DFT results

Crystal & Space group & Functional & Result \\
\hline
La$_{2}$Pd$_{4}$SnSb$_{3}$ & #115 & r2SCAN & field gradient Vzz (La) 2.88 ×10²¹ V/m²; field gradient's asymmetry (La) 0.81; quadrupole coupling size (La) 14.3 MHz; highest NQR line (La) 2.86 MHz; field gradient Vzz (Sn) -17.7 ×10²¹ V/m²; field gradient's asymmetry (Sn) 0.00 \\
Ca$_{2}$PbGeCl$_{8}$ & #10 & r2SCAN+rVV10 & field gradient Vzz (Ca) -0.78 ×10²¹ V/m²; field gradient's asymmetry (Ca) 0.93; quadrupole coupling size (Ca) 0.765 MHz; highest NQR line (Ca) 0.149 MHz; field gradient Vzz (Pb) 6.70 ×10²¹ V/m²; field gradient's asymmetry (Pb) 0.58 \\
Sr$_{2}$BiInO$_{6}$ & #201 & r2SCAN & field gradient Vzz (Bi) -0.76 ×10²¹ V/m²; field gradient's asymmetry (Bi) 0.00; quadrupole coupling size (Bi) 7.77 MHz; highest NQR line (Bi) 1.29 MHz; field gradient Vzz (In) -0.49 ×10²¹ V/m²; field gradient's asymmetry (In) 0.00 \\
FeNiAu$_{2}$ & #99 & r2SCAN & field gradient Vzz (Fe) 2.08 ×10²¹ V/m²; field gradient's asymmetry (Fe) 0.00; field gradient Vzz (Ni) -1.54 ×10²¹ V/m²; field gradient's asymmetry (Ni) 0.00; quadrupole coupling size (Ni) 6.04 MHz; highest NQR line (Ni) 3.02 MHz \\
NaLiGeF$_{6}$ & #149 & r2SCAN & field gradient Vzz (F) 13.1 ×10²¹ V/m²; field gradient's asymmetry (F) 0.20 \\
AgCd2GaSe4 & Pm & r2SCAN+rVV10 & field gradient Vzz (Ag) 4.79 ×10²¹ V/m²; field gradient's asymmetry (Ag) 0.57; field gradient Vzz (Ga) -5.19 ×10²¹ V/m²; field gradient's asymmetry (Ga) 0.59; quadrupole coupling size (Ga) 21.4 MHz; highest NQR line (Ga) 11.3 MHz \\
CrNb2O6 & C2/c & r2SCAN+U & field gradient Vzz (Cr) 4.50 ×10²¹ V/m²; field gradient's asymmetry (Cr) 0.26; quadrupole coupling size (Cr) 16.3 MHz; highest NQR line (Cr) 8.25 MHz; field gradient Vzz (Nb) 4.40 ×10²¹ V/m²; field gradient's asymmetry (Nb) 0.68 \\
HfZrO4 & P21 & r2SCAN & field gradient Vzz (Hf) 10.6 ×10²¹ V/m²; field gradient's asymmetry (Hf) 0.99; quadrupole coupling size (Hf) 864 MHz; highest NQR line (Hf) 166 MHz; field gradient Vzz (Zr) 4.10 ×10²¹ V/m²; field gradient's asymmetry (Zr) 0.95 \\
Ti$_{2}$FeGa$_{2}$ & #141 & r2SCAN & field gradient Vzz (Ga) 6.51 ×10²¹ V/m²; field gradient's asymmetry (Ga) 0.82; quadrupole coupling size (Ga) 26.9 MHz; highest NQR line (Ga) 14.9 MHz \\
ordered ScGa$_{1.5}$Al$_{0.5}$ & #69 & r2SCAN & field gradient Vzz (Al) 1.85 ×10²¹ V/m²; field gradient's asymmetry (Al) 0.04; quadrupole coupling size (Al) 6.57 MHz; highest NQR line (Al) 1.97 MHz \\
Ba$_{2}$AgZnN & #11 & r2SCAN+rVV10 & field gradient Vzz (N) 1.60 ×10²¹ V/m²; field gradient's asymmetry (N) 0.43; quadrupole coupling size (N) 0.788 MHz; highest NQR line (N) 0.675 MHz \\
A-site-ordered BaYMn$_{2}$O$_{6}$ & #12 & r2SCAN+U & field gradient Vzz (Ba) -7.15 ×10²¹ V/m²; field gradient's asymmetry (Ba) 0.07; quadrupole coupling size (Ba) 40.8 MHz; highest NQR line (Ba) 20.4 MHz; field gradient Vzz (Y) -2.09 ×10²¹ V/m²; field gradient's asymmetry (Y) 0.36 \\
Rb4PdO4 & C2/m & r2SCAN & field gradient Vzz (O) -10.1 ×10²¹ V/m²; field gradient's asymmetry (O) 0.13; quadrupole coupling size (O) 6.27 MHz; highest NQR line (O) 1.88 MHz \\
Sr$_{4}$Th$_{3}$UN$_{8}$ & #166 & r2SCAN & field gradient Vzz (Th) 46.9 ×10²¹ V/m²; field gradient's asymmetry (Th) 0.19; quadrupole coupling size (Th) 3528 MHz; highest NQR line (Th) 1050 MHz \\
BaSc2S4 & Pnma & r2SCAN & field gradient Vzz (Ba) 7.75 ×10²¹ V/m²; field gradient's asymmetry (Ba) 0.45; quadrupole coupling size (Ba) 44.2 MHz; highest NQR line (Ba) 22.8 MHz \\
Cs$_{4}$MoF$_{7}$ & #12 & r2SCAN+U & field gradient Vzz (Mo) 10.9 ×10²¹ V/m²; field gradient's asymmetry (Mo) 0.13; quadrupole coupling size (Mo) 5.77 MHz; highest NQR line (Mo) 1.73 MHz \\
ScSbTe & #62 & r2SCAN+rVV10 & field gradient Vzz (Sc) -1.53 ×10²¹ V/m²; field gradient's asymmetry (Sc) 0.40; quadrupole coupling size (Sc) 8.13 MHz; highest NQR line (Sc) 1.71 MHz; field gradient Vzz (Sb) -34.6 ×10²¹ V/m²; field gradient's asymmetry (Sb) 0.02 \\
CaPdIn$_{2}$ & #63 & r2SCAN & field gradient Vzz (Ca) 2.49 ×10²¹ V/m²; field gradient's asymmetry (Ca) 0.76; quadrupole coupling size (Ca) 2.45 MHz; highest NQR line (Ca) 0.494 MHz; field gradient Vzz (In) 7.79 ×10²¹ V/m²; field gradient's asymmetry (In) 0.43 \\
RuAuZn$_{2}$ & #123 & r2SCAN & field gradient Vzz (Ru) 2.03 ×10²¹ V/m²; field gradient's asymmetry (Ru) 0.00; quadrupole coupling size (Ru) 22.6 MHz; highest NQR line (Ru) 6.78 MHz; field gradient Vzz (Zn) 2.20 ×10²¹ V/m²; field gradient's asymmetry (Zn) 0.00 \\
Y$_{2}$C & #194 & r2SCAN & field gradient Vzz (Y) 2.27 ×10²¹ V/m²; field gradient's asymmetry (Y) 0.00; field gradient Vzz (C) 0.52 ×10²¹ V/m²; field gradient's asymmetry (C) 0.00 \\
Co2AsTe & P-6m2 & r2SCAN & field gradient Vzz (Co) 1.49 ×10²¹ V/m²; field gradient's asymmetry (Co) 0.00; quadrupole coupling size (Co) 15.2 MHz; highest NQR line (Co) 3.25 MHz; field gradient Vzz (As) 9.34 ×10²¹ V/m²; field gradient's asymmetry (As) 0.00 \\
YCrB4-type YbAlB$_{4}$ & - & r2SCAN & field gradient Vzz (Al) 0.50 ×10²¹ V/m²; field gradient's asymmetry (Al) 0.74; quadrupole coupling size (Al) 1.77 MHz; highest NQR line (Al) 0.489 MHz \\
C$_{10}$H$_{7}$O$_{5}$W & #2 & r2SCAN+rVV10 & field gradient Vzz (W) 19.9 ×10²¹ V/m²; field gradient's asymmetry (W) 0.80 \\
AcTiO3Cl & C2/m & r2SCAN & field gradient Vzz (Ac) -23.3 ×10²¹ V/m²; field gradient's asymmetry (Ac) 0.28; field gradient Vzz (Ti) 7.61 ×10²¹ V/m²; field gradient's asymmetry (Ti) 0.11; quadrupole coupling size (Ti) 45.4 MHz; highest NQR line (Ti) 9.72 MHz \\
Sc$_{3}$N$_{2}$S & #164 & r2SCAN & field gradient Vzz (N) 0.17 ×10²¹ V/m²; field gradient's asymmetry (N) 0.00; quadrupole coupling size (N) 0.085 MHz; highest NQR line (N) 0.064 MHz; field gradient Vzz (S) 3.10 ×10²¹ V/m²; field gradient's asymmetry (S) 0.00 \\
Cs$_{2}$GaBSe$_{4}$ & #5 & r2SCAN+rVV10 & field gradient Vzz (Ga) -2.38 ×10²¹ V/m²; field gradient's asymmetry (Ga) 0.39; quadrupole coupling size (Ga) 9.84 MHz; highest NQR line (Ga) 5.05 MHz; field gradient Vzz (B) 0.101 ×10²¹ V/m²; field gradient's asymmetry (B) 0.16 \\
Ca$_{2}$Ir$_{4}$SnGe$_{3}$ & #115 & r2SCAN & field gradient Vzz (Ca) 1.03 ×10²¹ V/m²; field gradient's asymmetry (Ca) 0.17; quadrupole coupling size (Ca) 1.01 MHz; highest NQR line (Ca) 0.217 MHz; field gradient Vzz (Sn) -12.0 ×10²¹ V/m²; field gradient's asymmetry (Sn) 0.00 \\
TlBaCu$_{2}$Cl$_{6}$ & #15 & r2SCAN+U+rVV10 & field gradient Vzz (Tl) 3.14 ×10²¹ V/m²; field gradient's asymmetry (Tl) 0.06; field gradient Vzz (Ba) 4.32 ×10²¹ V/m²; field gradient's asymmetry (Ba) 0.85; quadrupole coupling size (Ba) 24.7 MHz; highest NQR line (Ba) 13.7 MHz \\
Cu$_{2}$AsPO$_{7}$ & #8 & r2SCAN+U & field gradient Vzz (Cu) -19.3 ×10²¹ V/m²; field gradient's asymmetry (Cu) 0.51; quadrupole coupling size (Cu) 103 MHz; highest NQR line (Cu) 53.7 MHz; field gradient Vzz (As) 16.1 ×10²¹ V/m²; field gradient's asymmetry (As) 0.10 \\
TiNiIr & #194 & r2SCAN & field gradient Vzz (Ti) 2.95 ×10²¹ V/m²; field gradient's asymmetry (Ti) 0.00; quadrupole coupling size (Ti) 17.6 MHz; highest NQR line (Ti) 3.77 MHz; field gradient Vzz (Ni) 2.98 ×10²¹ V/m²; field gradient's asymmetry (Ni) 0.00 \\
TlGaF4 & C2/c & r2SCAN & field gradient Vzz (Tl) -5.73 ×10²¹ V/m²; field gradient's asymmetry (Tl) 0.37; field gradient Vzz (Ga) -7.51 ×10²¹ V/m²; field gradient's asymmetry (Ga) 0.14; quadrupole coupling size (Ga) 31.0 MHz; highest NQR line (Ga) 15.6 MHz \\
PbSe3 & P21/m & r2SCAN+rVV10 & field gradient Vzz (Pb) 7.02 ×10²¹ V/m²; field gradient's asymmetry (Pb) 0.43 \\